Simulation summary

When SrRh2O6 (space group P-31m) is calculated with HISS (remark: other calculations of this phase find no net moment), the total magnetic moment is 4.00 μB/formula unit.